DFT results

compound  symmetry  method  result
Ca2Ir3PdGa4  P-4m2  DFT (r2SCAN)  C11 164 GPa; C12 85.7 GPa; C13 117 GPa; C33 180 GPa; C44 34.0 GPa; C66 38.3 GPa
CuMoF₆  P1̄  r2SCAN+U  convex hull distance ΔE_hull 0.0 meV atom⁻¹; ρ 4.41 g/cc